Computed values

| Formula | Symmetry | System | Functional | Remark | Result | measured |
|---|---|---|---|---|---|---|
| amorphous aluminum silicon oxynitride (Al0.5Si0.5O0.7N0.7) | - | - | r2SCAN+rVV10 | a learned potential made the glass | density 2.98 g/cm³ | - |
| SrAl4O7 | C2/c | +2% uniaxial strain along [010] | DD-r2SCANH | - | calculated bandgap energy 7.59 eV | SrAl4O7 (C2/c): optical gap 5.11 eV (powder, doped with 15% Dy3+, combustion synthesis, UV absorption) |